Formula; Space group; Case; Method; Remark; Result; experiment
3R-niobium(IV) selenide; #160; -; vdW-DF3-opt2; -; "ρ 6.41 g/cc; energy relative to competing phases 6 meV atom⁻¹; density of states at the Fermi energy 0.95 per eV per atom"; NbSe2 (4H): density 6.46 g/cm³
Al2MoO4(SeO3)2; #62; -; r2SCAN; -; splitting of the top two valence bands 0.00 eV; -
K2CrCl5·H2O; #62; -; r2SCAN+U; -; separation of the two highest valence bands in the VBM spin channel 0.00 eV; -
TiAl6; #12; -; EAM (force field); -; volume per atom 17 Å^3/atom; -
Pd3P2Se6S2; #164; at 600 K; r2SCAN+rVV10; -; "lattice contribution to the thermal conductivity 0.82 W/m-K; isotopically pure κph 0.83 W/m-K; lattice thermal conductivity at a grain size of 100 nm 0.67 W/m-K; thermal diffusivity due to phonons 0.51 mm²/s; volumetric specific heat at constant volume 1.61 MJ/(m³ K); specific-heat-weighted anharmonic phonon linewidth in percent of frequency 3.0"; -
Sr2Pd3Ge2; #12; -; r2SCAN; -; "electric field gradient (EFG) Vzz at strontium nuclei -6.62 ×10²¹ V/m²; EFG asymmetry parameter η at the Sr site 0.59; abs(CQ) for Sr 48.8 MHz; maximum strontium nuclear quadrupole resonance (NQR) frequency 7.90 MHz; electric field gradient (EFG) Vzz at germanium nuclei -5.69 ×10²¹ V/m²; EFG asymmetry parameter η at the Ge site 0.36"; -
TlBi2O6; P42/mnm; (103) surface; r2SCAN; -; γ_surf 0.8 J m-2; -
Nb4SiSe8; R3m; -; r2SCAN; -; "phonon contribution to the Helmholtz free energy (T = 50 K) 34 meV atom⁻¹; phonon contribution to the Helmholtz free energy (T = 100 K) 30 meV atom⁻¹; phonon contribution to the Helmholtz free energy (T = 200 K) 13 meV atom⁻¹; phonon contribution to the Helmholtz free energy (T = 298 K) -15 meV atom⁻¹; phonon contribution to the Helmholtz free energy (T = 600 K) -144 meV atom⁻¹; phonon contribution to the Helmholtz free energy (T = 1000 K) -373 meV atom⁻¹"; -
Dy(10-10)/YNbO4(010) stack; -; -; r2SCAN+rVV10; this method failed a lab check: work of separation; interface separation energy 1.57 J m-2; -
HfTaVC2; #160; -; vdW-DF3-opt1; doubtful: it includes the strain energy of another functional's geometry; formation energy per atom -0.6 eV/atom; -
diamond cubic Si; Fd-3m; S on Si's site next to interstitial N; r2SCAN; -; (+1/0) charge transition level above the VBM 0.75 eV; -
P substituting for Si at the Si(001)/SiO2 interface (abrupt model); -; 1.69×10¹⁴ per cm²; r2SCAN; "energies inside the oxide are probably several eV too high; an idealized interface; this method failed its lab check"; "energy with respect to the main interfacial site when replacing Si in the silicon interior 0.22 eV; energy for Si-site substitution in the sixth atomic plane of Si with respect to the main interfacial site 0.24 eV; E_rel (substitutional, Si atomic layer 3, main interface site = 0) 0.34 eV; energy for Si-site substitution in the second atomic layer of Si with respect to the main interfacial site 0.00 eV; relative energy when substituting for Si in the first Si atomic layer (main interface site = 0) 2.23 eV; E(O site, bulk SiO2) − E(main interface site) 1.48 eV"; -
FeCo5Ga4; #166; -; r2SCAN; -; "elastic shear modulus 96 GPa; Young's modulus 247 GPa"; -
low quartz (silicon(IV) oxide); -; Cu_i defect, in the growth that favours it most; r2SCAN with HSE06 band edges; -; defect formation energy with EF halfway between the VBM and CBM 2.29 eV; -
Zr3ZnN; #63; -; r2SCAN; -; "plasma frequency 3.3 eV; ⟨v_F²⟩^(1/2) 0.32 ×10⁶ m/s; logarithmic moment ωln of the Eliashberg function 17 meV; coupling-weighted RMS phonon energy 22 meV; λ⟨ω²⟩ 250 meV²; phonon energy ħω where cumulative λ(ω) reaches λ/2 17 meV"; -
Hg5ZnS2Te4; #8; -; LDA; doubtful: it includes the strain energy of another functional's geometry; formation energy per atom -0.2 eV/atom; -